DFT results

KHgPS4 in I-4; DFT-PBEsol; conventional cell volume: 412.4 Å³; number of formula units Z: 2; volume per atom: 29.46 Å³
Cu2VO3(AsO4) in Cm; r2SCAN+U; cell volume: 273.2 Å³; number of formula units Z: 2; volume per atom: 12.42 Å³
Mn2IrCo2PdAl2 in P-4m2; DFT-PBEsol; cell volume V (Z = 1): 100.8 Å³
Cs2CuNbTe4 in Fddd; r2SCANh; cell volume: 2605 Å³; number of formula units Z: 8
W3Ge4Si2 in C222; DFT-PBEsol; unit cell volume: 259.0 Å³; number of atoms in the cell: 18
Ta2NbSi in Ama2; hybrid DFT (HSE06); volume of the unit cell (16 atoms): 264.8 Å³
calcite-type NiCO3; HSE06+D3 (remark: D3 may have made this false); unit cell volume (hexagonal axes): 266.1 Å³; number of formula units Z: 6; volume per atom: 8.870 Å³
KSb4F13 in I-4; DFT (r2SCAN); unit cell volume (Z = 2): 581.0 Å³
CaAl2S4 in I-4; r2SCAN+rVV10; volume of the conventional unit cell (14 atoms): 314.9 Å³
C9H6FNO3Se in P-1; PBEsol+D3; unit cell volume (Z = 2): 431.5 Å³
ScGaO3 in Pnma; r2SCAN+rVV10; unit-cell volume: 199.9 Å³; number of formula units Z: 4; volume per atom: 9.996 Å³
Ba2SnS4 in Ama2; DFT-PBEsol; conventional cell volume (28 atoms): 819.8 Å³
CdZn3O4 in Amm2; DFT-PBEsol; unit-cell volume (16 atoms): 214.1 Å³; volume per atom: 13.38 Å³
WGeSi in Amm2; AM05; unit cell volume (24 atoms): 336.9 Å³; volume per atom: 14.04 Å³
TlBiCu2Cl6 in R-3; r2SCAN+rVV10; volume of the conventional unit cell (hexagonal axes): 839.7 Å³; number of atoms in the cell: 30
Ag2MgPdF6 in C2/m; DFT (r2SCAN); unit-cell volume (Z = 2): 263.6 Å³
TiTa2Mo3 in P4/mmm; optPBE-vdW; unit cell volume (6 atoms): 99.85 Å³
NaScTi2O6 in P4/mmm; SevenNet-l3i5 (machine-learned potential); unit cell volume: 113.8 Å³; number of formula units Z: 1; volume per atom: 11.38 Å³
Ba2Pt4In3Ga in P-4m2; DFT-PBEsol; volume of the unit cell: 231.7 Å³; number of atoms in the cell: 10
C15 HfZn2; DFT (r2SCAN); cell volume V (24 atoms): 386.2 Å³
NdScAs in I4/mmm; DFT-PBEsol; volume of the conventional unit cell (12 atoms): 275.8 Å³; volume per atom: 22.98 Å³
orthorhombic PtGe; DFT-PBEsol; unit cell volume: 129.4 Å³; number of formula units Z: 4
4H-Si; GFN1-xTB (tight binding); unit-cell volume: 176.0 Å³; number of atoms in the cell: 8; volume per atom: 22.00 Å³
TaWN2 in Cm; DFT-PBEsol; unit cell volume: 195.2 Å³; number of atoms in the cell: 16